DFT results

Compound; Symmetry; Theory; Result
Br8CeFe2; #12; r2SCAN+U+rVV10; E(VB) − E(VB−1) in the spin channel of the valence-band maximum 0.00 eV
Ba2F8RbV; #10; r2SCAN+U; "E(VB) − E(VB−1) in the spin channel of the valence-band maximum 0.00 eV; separation of the valence-band edges of the two spin channels 2.28 eV"